According to PET-OMAD-S (machine-learned potential), La3Au2Si4 (C2/m, #12) has a unit cell volume (Z = 2) of 396.7 Å³.